{"formula": "Ba3MgS4", "sg": "Pm-3m", "xc": "DFT (PBEsol)", "isotropic aggregate V_S [km s⁻¹]": 2.600, "Debye temperature (elastic) [K]": 280.0}
{"formula": "PtGe2 (platinum digermanide)", "sg": "Fm-3m", "xc": "r2SCAN meta-GGA", "elastic shear modulus [GPa]": 12, "elastic modulus (E) [GPa]": 34}
{"formula": "3C-silicon carbide", "case": "under uniaxial strain of -2% in the [110] direction", "xc": "GW (G0W0@PBE)", "calculated minimum direct band gap [eV]": 5.409, "observed": "unstrained SiC (cubic, F-43m): smallest direct gap = 6.0 eV (300 K)"}
{"formula": "CSi3", "sg": "P-4m2", "xc": "DFT (PBE)", "arithmetic mean of the Voigt and Reuss shear moduli [GPa]": 74.81, "polycrystalline Young's modulus (Hill) [GPa]": 186.3, "C11 [GPa]": 177.1, "C12 [GPa]": 90.34, "C13 [GPa]": 83.62, "C33 [GPa]": 235.5}
{"formula": "F4O2P2", "sg": "P2_1/m", "xc": "PBE+D3", "heat of formation [eV per atom]": -2.24}
{"formula": "scheelite YLF", "xc": "r2SCAN meta-GGA", "elastic shear modulus [GPa]": 33.8, "elastic modulus (E) [GPa]": 90, "observed": "shear modulus = 32 GPa, Young's modulus = 75.8 GPa (tetragonal)"}
{"formula": "MgS2Sr", "sg": "R-3m", "xc": "PET-OMAD-S+D3(BJ) (machine-learned potential)", "volume per atom [Å³ per atom]": 20.8}
{"formula": "La2IrPtI", "sg": "P-6m2", "xc": "r2SCAN+rVV10", "crystallographic density D_x [g/cm3]": 9.17, "E_compound − E_competing phases [meV/atom]": 115, "cohesive energy [eV per atom]": 5.86, "DOS at the Fermi level [per eV per atom]": 0.55}
{"formula": "AuCuF8Rb2", "sg": "Fmmm", "xc": "r2SCAN meta-GGA", "crystallographic density D_x [g/cm3]": 4.45, "cohesive energy [eV per atom]": 3.37}
{"formula": "AgAlLi2", "sg": "Fm-3m", "case": "keeping the Li2AgSn lattice", "xc": "PET-MAD-S 1.6 (machine-learned potential)", "C11 [GPa]": 22.47, "C12 [GPa]": 22.47, "C44 [GPa]": 36.09}
{"formula": "Ga2Mg2SSe4", "sg": "P-3m1", "xc": "rev-vdW-DF2", "volume per atom [Å³ per atom]": 22.9}
{"formula": "B2 AuY", "sg": "Pm-3m", "xc": "DFT (PBE)", "remark": "without LO-TO splitting", "maximum zone-center phonon frequency (no LO-TO splitting) [1/cm]": 97}
{"formula": "ScAuBe", "sg": "Pnma", "xc": "r2SCAN meta-GGA", "crystallographic density D_x [g/cm3]": 8.69, "E_compound − E_competing phases [meV/atom]": 36, "cohesive energy [eV per atom]": 4.33, "DOS at the Fermi level [per eV per atom]": 0.58}
{"formula": "CaRh2As2", "sg": "I4/mmm", "xc": "r2SCAN meta-GGA", "bulk modulus B_0 [GPa]": 91}
{"formula": "B1 lanthanum nitride", "xc": "r2SCAN meta-GGA", "calculated minimum direct band gap [eV]": 0.226}
{"formula": "VNbC2", "sg": "P-6m2", "case": "neutral Nb vacancy, 36-atom cell", "xc": "DFT (PBEsol)", "average outward relaxation of the first-neighbor shell around the defect [Å]": 0.129, "largest atomic shift in the host crystal [Å]": 0.259}
{"formula": "Al2Ti3W3", "sg": "R32", "xc": "EAM (force field)", "lowest q = 0 optical phonon frequency ν_opt (minus sign if imaginary) [1/cm]": 106.2}
{"formula": "GeHfTe", "sg": "P4/nmm", "xc": "r2SCAN meta-GGA", "r2SCAN electron-phonon resistivity at 300 K in the lowest-resistivity direction [μΩ·cm]": 11.26, "r2SCAN electrical resistivity anisotropy ratio (max/min)": 16.35, "ρ_ph(77 K) from Ziman's formula with r2SCAN [μΩ·cm]": 2.35, "r2SCAN phonon-limited TCR at 300 K [% per K]": 0.367, "electron transport lifetime τ_tr at 300 K (Drude model, r2SCAN) [fs]": 22.1, "r2SCAN plasma frequency [eV]": 3.68}
{"formula": "CsCuZrSe3", "sg": "Cmcm", "xc": "HSE06 hybrid DFT", "calculated direct band gap [eV]": 1.00}
{"formula": "F6PbSn", "sg": "P1", "case": "spin-paired calculation", "xc": "r2SCAN meta-GGA", "heat of formation [eV per atom]": -2.69}
{"formula": "MoW", "sg": "R3", "case": "(10-10)-plane biaxial strain: -1.2%", "xc": "MACE-MPA-0 (machine-learned potential)", "volume per atom [Å³ per atom]": 15.9}
{"formula": "wurtzite manganese(II) oxide", "case": "start: HSE06", "xc": "DFT (HSE06)", "bandgap of the HSE06 calculation used as input to G0W0 [eV]": 1.95}
{"formula": "Td-tungsten ditelluride", "xc": "r2SCAN+rVV10", "crystallographic density D_x [g/cm3]": 9.23, "cohesive energy [eV per atom]": 4.58, "DOS at the Fermi level [per eV per atom]": 0.133, "observed": "density = 9.43 g/cm³"}
{"formula": "GaInS2", "case": "freestanding sheet, +0.5% in-plane biaxial strain", "xc": "r2SCAN meta-GGA", "hole conductivity effective mass (directional harmonic mean) [m₀]": 2.897, "E_strained − E_unstrained [meV/atom]": 0.254, "average in-plane stress (tensile positive) [N/m]": 0.483}